Mn on Sc's site in SrSc2(SeO3)4 (P-1) (site 1e at 0.5 0.5 0, in the growth that favours it most) was studied in r2SCAN with HSE06 band edges (remark: further charges may be stable), where its formation energy with Fermi level at valence band top (charge -1) equals 2.88 eV.
Within r2SCAN with HSE06 band edges, a magnesium monovacancy (V_Mg) in α-magnesium silver antimonide (growth conditions giving the lowest defect formation energy) is found to have a formation energy with Fermi level at valence band top (charge 0) of 0.69 eV, a formation energy with Fermi level at valence band top (charge -1) of 0.70 eV and a formation energy with Fermi level at valence band top (charge -2) of 0.71 eV.
A fluorine substitutional on oxygen (F_O) in cubic barium zirconate (growth conditions giving the lowest defect formation energy) was studied in r2SCAN with HSE06 band edges (remark: further charges may be stable), where its formation energy with Fermi level at valence band top (charge +1) equals -3.71 eV and its formation energy with Fermi level at valence band top (charge 0) equals 0.97 eV.
Within r2SCAN+rVV10 with HSE06 band edges, Cr on Cd's site in Cd2SeS (P3m1) (site 1b at 1/3 2/3 0.48, in the growth that favours it most) is found to have a formation energy with Fermi level at valence band top (charge +2) of 0.13 eV, a formation energy with Fermi level at valence band top (charge +1) of 0.21 eV, a formation energy with Fermi level at valence band top (charge 0) of 1.13 eV and a formation energy with Fermi level at valence band top (charge -1) of 3.19 eV.
Within r2SCAN with HSE06 band edges, As vacancy in Ga8SbAs7 (F-43m) (site 24g at 0.0 0.25 0.25, in the growth that favours it most) (remark: further charges may be stable) is found to have a formation energy with Fermi level at valence band top (charge +1) of 1.78 eV and a formation energy with Fermi level at valence band top (charge 0) of 2.69 eV.
Within r2SCAN with HSE06 band edges, a sulfur substitutional on phosphorus (S_P) in KSi2P3 (C2/c) (Wyckoff site 8f, x = 0.17, y = 0.06, z = 0.94, optimal growth conditions for forming this defect) (remark: further charges may be stable) is found to have a formation energy with Fermi level at valence band top (charge +1) of -0.74 eV and a formation energy with Fermi level at valence band top (charge 0) of 0.90 eV.
Within r2SCAN with HSE06 band edges, a silver-on-antimony antisite defect (Ag_Sb) in AgGeSbO5 (C2/c) (growth conditions giving the lowest defect formation energy) (remark: further charges may be stable) is found to have a formation energy with Fermi level at valence band top (charge -2) of 7.31 eV and a formation energy with Fermi level at valence band top (charge -3) of 9.91 eV.
A fluorine substitutional on oxygen (F_O) in In6TeO12 (R-3) (Wyckoff site 18f, x = 0.02, y = 0.22, z = 0.4, optimal growth conditions for forming this defect) was studied in r2SCAN with HSE06 band edges (remark: further charges may be stable), where its formation energy with Fermi level at valence band top (charge +1) equals -2.36 eV and its formation energy with Fermi level at valence band top (charge 0) equals 0.50 eV.
Mo on As's site in NaHf2(AsO4)3 (R-3c) (in the growth that favours it most) was studied in r2SCAN with HSE06 band edges, where its formation energy with Fermi level at valence band top (charge +1) equals -2.85 eV, its formation energy with Fermi level at valence band top (charge 0) equals 1.26 eV and its formation energy with Fermi level at valence band top (charge -1) equals 6.28 eV.
A nitrogen substitutional on oxygen (N_O) in Li8PbO6 (octalithium plumbate) (R-3) (growth conditions giving the lowest defect formation energy) was studied in r2SCAN with HSE06 band edges (remark: further charges may be stable), where its formation energy with Fermi level at valence band top (charge +3) equals 1.86 eV, its formation energy with Fermi level at valence band top (charge +1) equals 3.49 eV, its formation energy with Fermi level at valence band top (charge 0) equals 4.81 eV and its formation energy with Fermi level at valence band top (charge -1) equals 7.31 eV.
Within r2SCAN with HSE06 band edges, a gallium-on-aluminum antisite defect (Ga_Al) in ordered Ga0.25Al0.75N (Pmn21) (4b site (0.25, 0.33, 0.5), under growth conditions most favorable to the defect) is found to have a formation energy with Fermi level at valence band top (charge 0) of 0.10 eV.
A boron substitutional on carbon (B_C) in β-silicon carbide (growth conditions giving the lowest defect formation energy) was studied in r2SCAN with HSE06 band edges (remark: further charges may be stable), where its formation energy with Fermi level at valence band top (charge 0) equals 2.20 eV and its formation energy with Fermi level at valence band top (charge -1) equals 2.99 eV.
Within r2SCAN with HSE06 band edges, a germanium monovacancy (V_Ge) in Al2GeSe (I-42d) (growth conditions giving the lowest defect formation energy) (remark: further charges may be stable) is found to have a formation energy with Fermi level at valence band top (charge -4) of 9.12 eV.
Interstitial magnesium (Mg_i) in Mg2TaN3 (C2/m) (growth conditions giving the lowest defect formation energy) was studied in r2SCAN with HSE06 band edges (remark: further charges may be stable), where its formation energy with Fermi level at valence band top (charge +2) equals 0.85 eV, its formation energy with Fermi level at valence band top (charge +1) equals 2.97 eV and its formation energy with Fermi level at valence band top (charge 0) equals 5.10 eV.
A chlorine substitutional on oxygen (Cl_O) in TeO3 (tellurium trioxide) (R-3c) (chemical potentials set by the host's decomposition products) was studied in r2SCAN with HSE06 band edges (remark: further charges may be stable), where its formation energy with Fermi level at valence band top (charge +1) equals 1.06 eV and its formation energy with Fermi level at valence band top (charge 0) equals 3.95 eV.
Within r2SCAN+rVV10 with HSE06 band edges, a vanadium substitutional on tin in MgBeSn2As4 (I-4) (Wyckoff position 2d (0, 0.5, 0.75), growth conditions most favorable for the defect) is found to have a formation energy with Fermi level at valence band top (charge +1) of 1.78 eV, a formation energy with Fermi level at valence band top (charge 0) of 1.80 eV, a formation energy with Fermi level at valence band top (charge -1) of 2.15 eV and a formation energy with Fermi level at valence band top (charge -2) of 3.77 eV.